Simulation summary

Formula & Symmetry & Method & Result \\
\hline
CuAlF4 & Cmmm, no. 65 & GGA-PBE & volume of the conventional unit cell (12 atoms) 152.6 Å³ \\
Pd2P4SO11 & P2, no. 3 & r²SCAN & volume of the conventional unit cell 262.3 Å³; number of formula units Z 1 \\
2H-CuAlO2 & - & GGA-PBEsol & unit cell volume (Z = 2) 79.41 Å³ \\
ordered Cd0.5Hg0.5S0.5Se0.5 & P3m1, no. 156 & r²SCAN & unit cell volume 110.2 Å³; number of atoms in the cell 4; volume per atom 27.55 Å³ \\
BiSbBr6 & C2, no. 5 & PBE+D3(BJ) & unit cell volume (Z = 2) 555.8 Å³ \\
SrMg4Se5 & R-3m, no. 166 & r²SCAN & cell volume (hexagonal axes, 30 atoms) 671.7 Å³ \\
YCo2BSi & I4mm, no. 107 & DFT-LDA & unit-cell volume (10 atoms) 122.5 Å³; volume per atom 12.25 Å³ \\
CaWO4 & P2/c & PET-OMAD-S (machine-learned potential) & unit cell volume 152.2 Å³; number of atoms in the cell 12 \\
Li7I8 & Cm & r²SCAN+D4 & unit cell volume 1727 Å³; number of atoms in the cell 60; volume per atom 28.79 Å³ \\
MgCd2HgS4 & I-42m, no. 121 & GGA-PBEsol & unit-cell volume 388.3 Å³; number of formula units Z 2; volume per atom 24.27 Å³ \\
Nb6PtAl & Pm-3, no. 200 & r²SCAN & unit cell volume (Z = 1) 138.6 Å³ \\
La3Pt4P4 & Immm, no. 71 & r²SCAN & cell volume V 432.5 Å³; number of formula units Z 2; volume per atom 19.66 Å³ \\
Ta2Si & I4/mcm & r²SCAN+rVV10 & unit-cell volume (Z = 4) 191.7 Å³ \\
TiAg3 & I4/mmm, no. 139 & GGA-PBEsol & cell volume 131.7 Å³; number of formula units Z 2 \\
CaNi9Si2 & I4_1/amd, no. 141 & r²SCAN & unit cell volume (Z = 4) 574.6 Å³; volume per atom 11.97 Å³ \\
W2TiMoSe8 & Pmm2, no. 25 & rVV10 & unit cell volume 259.8 Å³; number of formula units Z 1 \\
Si5C & I-4m2, no. 119 & PET-OMAD-S (machine-learned potential) & volume of the conventional unit cell (12 atoms) 196.1 Å³; volume per atom 16.34 Å³ \\
K2MoCl4Br2 & C2/m, no. 12 & GGA-PBEsol & cell volume (18 atoms) 492.3 Å³; volume per atom 27.35 Å³ \\
ZnSe & - & GGA-PBEsol & conventional cell volume 178.4 Å³; number of formula units Z 4 \\
Y2TaNbO8 & C2, no. 5 & r²SCAN & volume of the conventional unit cell 295.1 Å³; number of formula units Z 2; volume per atom 12.30 Å³ \\
Nb3Co3Ge2Si & P-62m, no. 189 & GGA-PBEsol & conventional cell volume (9 atoms) 122.0 Å³ \\
NiPt2Te6 & R-3 & GGA-PBEsol & volume of the unit cell (hexagonal axes, Z = 3) 633.9 Å³ \\
CdHg3Te4 & I-42m, no. 121 & HISS & unit cell volume 553.0 Å³; number of formula units Z 2 \\
rutile HfO2 & - & GGA-PBEsol & cell volume (Z = 2) 75.28 Å³ \\
Zr5Zn & P-62m, no. 189 & r²SCAN & unit-cell volume 131.0 Å³; number of atoms in the cell 6 \\
BiGaO3 & Cm & GGA-PBEsol & volume of the unit cell (Z = 2) 129.3 Å³; volume per atom 12.93 Å³ \\
PdCu4Sn & F-43m & MACE-MPA-0 (machine-learned potential) & unit-cell volume (24 atoms) 338.2 Å³; volume per atom 14.09 Å³ \\
ScZrAuZn & Pmm2, no. 25 & r²SCAN & conventional cell volume 152.0 Å³; number of formula units Z 2 \\
AlGa3P2As2 & Cm, no. 8 & DFT-LDA & unit-cell volume 340.4 Å³; number of formula units Z 2 \\
ScPd2Sb & Fm-3m & MACE-MPA-0 (machine-learned potential) & unit-cell volume (Z = 4) 286.8 Å³ \\
Fe2OCl4 & Cm, no. 8 & r²SCAN+U+rVV10 & volume of the conventional unit cell 312.8 Å³; number of atoms in the cell 14 \\
Cu2CoAl4 & P4/mmm & r²SCAN & unit cell volume (Z = 1) 95.06 Å³; volume per atom 13.58 Å³ \\